DFT results

When a N-for-C substitution in 10H-SiC (No. 156) (1a site at (0, 0, 0.68)) is calculated with r2SCAN with HSE06 band edges, the transition level above valence band (+1/0) is 2.84 eV and the transition level below conduction band (+1/0) is 0.06 eV. Experimentally, SiC (4H, P63mc) has a defect level below the conduction band of 52 meV (for N, donor, h site). Experimentally, SiC (6H, P63mc) has a defect level below the conduction band of 100 meV (for N, donor).

When a Li-for-Mg substitution in MgHgSn2As4 (No. 82) is calculated with HSE06, the transition level above valence band (0/-1) is 0.01 eV and the transition level below conduction band (0/-1) is 0.44 eV.

We ran HSE06 on a Mg vacancy defect in MgSnAsP (No. 24) and found that its transition level above valence band (+2/+1) is 0.46 eV, its transition level below conduction band (+2/+1) is 1.25 eV, its transition level above valence band (+1/0) is 0.67 eV, its transition level below conduction band (+1/0) is 1.05 eV, its transition level above valence band (0/-2) is 0.86 eV and its transition level below conduction band (0/-2) is 0.85 eV.

We ran HSE06 on N on Te's site in LaBi3Te6 (P21/m) (site 2e at 0.97 0.25 0.11) and found that its transition level above valence band (0/-1) is 0.00 eV and its transition level below conduction band (0/-1) is 1.13 eV.

We ran HSE06 on antisite N on the O sublattice in La3BO3N2 (No. 62) (crystallographic site 4c, frac. coords. [0.4, 0.25, 0.42]) and found that its transition level above valence band (0/-1) is 0.68 eV and its transition level below conduction band (0/-1) is 1.47 eV.

When a N-for-O substitution in BaAlNbO5 (No. 15) (Wyckoff position 4e at (0, 0.06, 0.25)) is calculated with HSE06, the transition level above valence band (+3/+2) is 1.57 eV and the transition level below conduction band (+3/+2) is 2.91 eV.

When antisite Te on the Cd sublattice in MgCd4Te5 (No. 160) (3a site at (0, 0, 0.4)) is calculated with r2SCAN+rVV10 with HSE06 band edges (remark: further charges may be stable), the transition level above valence band (+2/+1) is 0.13 eV, the transition level below conduction band (+2/+1) is 1.66 eV, the transition level above valence band (+1/0) is 0.44 eV, the transition level below conduction band (+1/0) is 1.35 eV, the transition level above valence band (0/-2) is 1.24 eV and the transition level below conduction band (0/-2) is 0.54 eV.

When F on O's site in ScTiSbO6 (P-31c) is calculated with HSE06, the transition level above valence band (+1/0) is 3.76 eV, the transition level below conduction band (+1/0) is 0.67 eV, the transition level above valence band (0/-1) is 3.77 eV and the transition level below conduction band (0/-1) is 0.66 eV.